Formula & Space group & Functional & Remark & Result \\
\hline
Cu$_{3}$Ni$_{4}$ & I4/mmm & DFT (r2SCAN) & other calculations of this phase find no net moment & net magnetic moment per formula unit 2.36 μB \\
Zr4AsP3 & P-3m1 & DFT (r2SCAN) & - & net moment 0.00 μB/formula unit \\
LaPTe$_{4}$ & P$\bar{1}$ & rev-vdW-DF2 & - & net magnetic moment per formula unit 0.00 μB \\
MnPSe$_{4}$ & C2/m & r²SCAN+rVV10 & - & total magnetic moment 2.34 μB per formula unit \\
BaBr$_{2}$Fe$_{2}$P$_{2}$ & C2/m & DFT (r2SCAN) & another spin order may be lower & net moment 4.09 μB/formula unit \\
In2AlS4 & Imma & r²SCAN+rVV10 & - & net moment 0.00 μB/formula unit \\
Ti3P & Pnma & DFT (r2SCAN) & - & net moment per formula unit 0.00 μB \\
Ni5Te4 & Pmm2 & DFT (r2SCAN) & - & magnetic moment 0.00 μB/formula unit \\
MgNiSnO4 & P4122 & DFT (r2SCAN) & - & magnetic moment 0.00 μB/formula unit \\
P$_{2}$PdPtSr$_{2}$ & Imm2 & DFT (r2SCAN) & - & magnetic moment per formula unit 0.00 μB \\
AgHgSbTe$_{3}$ & Cc & DFT (PBE) & - & net moment per formula unit 0.00 μB \\
PdPt$_{3}$S$_{4}$ & P4$_{2}$/m & r²SCAN+rVV10 & - & total spin moment per formula unit 0.00 μB \\
Ba$_{3}$Cd$_{3}$Mg$_{2}$ & P6$_{3}$/mcm & DFT (r2SCAN) & - & magnetic moment per formula unit 0.00 μB \\
CoLaO$_{9}$Si$_{3}$ & P$\bar{6}$c2 & DFT (r2SCAN) & - & magnetic moment per formula unit 0.00 μB \\
MoPt2-type VPt2 & Immm & revPBE & - & net magnetic moment 0.00 μB per formula unit \\
CeLaMo$_{2}$O$_{8}$ & I$\bar{4}$ & r²SCAN+U & - & net magnetic moment 3.0 μB/formula unit \\
GeIn$_{2}$N$_{4}$Zn & Pmn2$_{1}$ & DFT (r2SCAN) & - & magnetic moment 0.00 μB per formula unit \\
AgAlBeSe$_{4}$Zn & I$\bar{4}$ & hybrid DFT (HSE06) & - & magnetic moment 0.00 μB per formula unit \\
ClINbS$_{2}$ & P$\bar{1}$ & rev-vdW-DF2 & - & total magnetic moment 0.00 μB per formula unit \\
I$_{2}$K & I4/mmm & r²SCAN+rVV10 & - & total magnetic moment per formula unit 0.00 μB \\
Fe$_{2}$HfNi$_{3}$ & Imm2 & hybrid DFT (HSE06) & another spin order may be lower & net magnetic moment per formula unit 7.51 μB \\
Co$_{3}$Ta & R$\bar{3}$m & DFT (r2SCAN) & - & net magnetic moment 1.9 μB/formula unit \\
BaCaBi & I4/mmm & r²SCAN+rVV10 & - & net magnetic moment 0.00 μB per formula unit \\
rhombohedral NaNbTe2 & R3m & r²SCAN+rVV10 & - & magnetic moment per formula unit 0.00 μB \\